Computed values

According to r2SCAN meta-GGA, BaAu2Al2 (C2/c) has an E_f of -0.69 eV per atom.
At the r2SCAN meta-GGA level, Sn3O4 (Pbam) shows a mean Sn on-site force constant of 231 N/m and a mean O on-site force constant of 167 N/m.
According to r2SCAN shifted to the HSE06 gap+SOC, TlBiP2Se6 (P2_1/c) has a calculated offset of the absorption onset above the band gap of 0.14 eV, an E_onset (direct absorption, α = 10/μm) of 1.99 eV, a direct absorption coefficient at 589 nm of 14 per μm and a maximum theoretical PV efficiency for a 0.5-micrometer-thick absorber (direct absorption only) of 28.0 %.
At the r2SCAN meta-GGA level, Nb4SnC2S (P-6m2) shows an unscreened Drude ħω_p of 4.90 eV, a smallest principal value of unscreened ħω_p of 3.30 eV, a lowest volume plasmon energy E_p of 21.07 eV, a plasmonic figure of merit −ε′/ε″ at 633 nm of 0.48, a solar-weighted absorptance of an optically thick sample of 38 % and a visible light transmission (VLT) through a 10 nm film of 30 %.
At the vdW-DF3-opt1 level, Ba2YAgO4 (P4/mmm) shows a m_e* of 1.30 m0.
According to DD-RSH-CAM, the C vacancy (V_C) in Mg2C3 (C2/m) (Wyckoff position 2a (0, 0, 0)) (remark: further charges may be stable) has a (-/2-) charge transition level above the VBM of 2.05 eV and a (-/2-) charge transition level below the CBM of 0.56 eV.
According to r2SCAN meta-GGA, Ni5Sn7 (I4mm) has an average volume per atom of 18.1 Å³ per atom.
According to r2SCAN+rVV10, RbCeGaS4 (P2_1/m) has an E_f of -1.54 eV per atom.
At the DD-RSH-CAM level, H at an interstitial site (H_i) in KS2O3 (Cc) shows a (+/0) charge transition level above the VBM of 3.69 eV, a (+/0) charge transition level below the CBM of 3.72 eV, a (0/-) charge transition level above the VBM of 3.94 eV and a (0/-) charge transition level below the CBM of 3.47 eV.
At the r2SCAN meta-GGA level, TaIr3 on cadmium telluride (001) shows an interfacial energy σ of 1.62 J/m².
According to r2SCAN meta-GGA, FePd7 (Fm-3m) has a magnetic moment of 0.75 μB per atom.
At the r2SCAN meta-GGA level, YMg11Pt (C2/m) shows a second-order elastic constant C46 of -0.8 GPa.
At the r2SCAN+rVV10 level, CrTa2S6 (C2/m) shows a magnetic polarization J of 0.17 T and a spin polarization at the Fermi level of -48 %.
At the r2SCAN+rVV10 level, ZrTeSe (P6_3mc) shows a K/G of 1.87, a longitudinal wave velocity of 2.95 km/s, a transverse elastic wave velocity v_t of 1.65 km/s, a mean sound velocity v_m of 1.84 km/s, a Debye temperature T_D of 178 K and an amorphous limit of the lattice thermal conductivity of 0.37 W/(m K).
According to r2SCAN+rVV10, La2InBi (Cmcm) has an electron occupation of the 5d subshell per lanthanum atom of 1.9, an electron occupation of the 4f subshell per lanthanum atom of 0.1, an E_F-referenced center of mass of the occupied La 4f partial DOS of -1.25 eV, an electron occupation of the 5s subshell per indium atom of 1.2, an E_F-referenced center of mass of the occupied In 5s partial DOS of -5.14 eV and an electron occupation of the 5p subshell per indium atom of 2.3.
According to r2SCAN meta-GGA, Ag3Ga (Imm2) has an unscreened Drude ħω_p of 7.59 eV, a smallest principal value of unscreened ħω_p of 7.25 eV, a plasmonic figure of merit −ε′/ε″ at 633 nm of 1.1, a solar-weighted absorptance of an optically thick sample of 21 %, a visible light transmission (VLT) through a 10 nm film of 23 % and a hyperbolic window width of 0.00 eV.
At the r2SCAN+U level, gaspéite (NiCO3) (at a temperature of 300 K) shows a κ_L of 14 W/(m K), an isotopically pure lattice thermal conductivity of 15 W/(m K), a κ_lat (grain size 100 nm) of 10 W/(m K), a lattice thermal diffusivity (D_lat) of 5.2 mm²/s, a heat capacity at constant volume (C_v) of 2.78 MJ/(m³ K) and a heat-capacity-weighted anharmonic linewidth (% of frequency) of 1.0.
At the r2SCAN+rVV10 level, K2RuBr6 (C2/m) shows a shortest Ru–Br bond length of 2.46 Å and a shortest K–Br bond length of 3.33 Å.
According to r2SCAN+U, AuCr(SO4)2 (C2/m) has a max. atomic-sphere spin moment m_s of 2.43 μ_B.
At the r2SCAN meta-GGA level, CuMo2SbO8 (C2/c) shows a second-order elastic constant C11 of 149 GPa, a second-order elastic constant C12 of 49.0 GPa, a second-order elastic constant C13 of 36.9 GPa, a second-order elastic constant C22 of 132 GPa, a second-order elastic constant C23 of 42.4 GPa and a second-order elastic constant C33 of 158 GPa.
According to r2SCAN meta-GGA, Na2LiVO4 (P-1) has an E_f of -2.37 eV per atom.
At the r2SCAN meta-GGA level, SrPdF4 (I4/mcm) (at 600 K) shows a 3rd-order/2nd-order force ratio in percent for thermal displacements with classical statistics of 29, a 4ph percentage of the scattering rate of heat-carrying modes of 17 and a wave-like tunneling share of κ_L in percent of 14.
At the r2SCAN meta-GGA level, Hf3O (P6_322) shows an interband ε_2 at 3 eV of 16 and an interband ε_2 at 5 eV of 7.8.
According to r2SCAN+rVV10 with HSE06 band edges, GeSi2As3 (C2/m) has a p-type limit of E_F − E_V of -0.45 eV and an n-type Fermi-level limit below the conduction band edge of 0.02 eV.